Computed values

| formula | space group | method | contrast of the reflectance between polarisations at 633 nm [points] | redness a* less yellowness b* |
|---|---|---|---|---|
| CaLaO₂ | No. 227 | r²SCAN | 0 | -54 |